First-principles data

## Ca4PSbO (I4mm)
SevenNet-0+D3(BJ) (machine-learned potential) results
unit cell volume: 325.3 Å³
number of formula units Z: 2
volume per atom: 23.24 Å³

## Al3Y2BN6 (P3m1)
MACE-MPA-0 (machine-learned potential) results
unit cell volume: 150.3 Å³
number of atoms in the cell: 12